{"compound": "SrBi2O4", "space_group": "R-3m, #166", "method": "r2SCAN+rVV10 shifted to the HSE06 gap", "real part of the refractive index at 589 nm with the electric field perpendicular to c": 2.29, "c-axis refractive index at 589 nm": 2.12}
{"compound": "PaSn2Br8", "space_group": "C2/m, #12", "method": "r2SCAN+rVV10", "formation energy [eV/atom]": -1.16}